DFT results

[PBE] tungsten molybdenum nitride (WMoN2) (P-3m1, trigonal): volume of the unit cell = 40.35 Å³, number of formula units Z = 1, volume per atom = 10.09 Å³
[r²SCAN+D3(BJ)-ATM] ZrZnGa (C2/m): conventional cell volume (Z = 4) = 202.3 Å³
[r2SCAN] cadmium mercury fluoride (Cd2HgF6) (P-3m1, trigonal): volume of the conventional unit cell = 121.9 Å³, number of formula units Z = 1
[vdW-DF3-opt2] Ba3SSe2 (P-3m1): unit cell volume (Z = 1) = 208.4 Å³
[r2SCAN] lithium tantalum niobium oxide (Li2TaNbO6) (R3, rhombohedral): unit cell volume (hexagonal axes) = 316.2 Å³, number of formula units Z = 3, volume per atom = 10.54 Å³
[HSEsol] TiNi2Si2 (I4/mmm): unit-cell volume = 123.4 Å³, number of atoms in the cell = 10, volume per atom = 12.34 Å³
[r²SCAN+rVV10] Rb2BrCl5 (R-3m): conventional cell volume (hexagonal axes, 24 atoms) = 684.2 Å³
[r2SCAN] intermetallic Hf2MoIr (Fm-3m, cubic): cell volume V (Z = 4) = 279.4 Å³, volume per atom = 17.46 Å³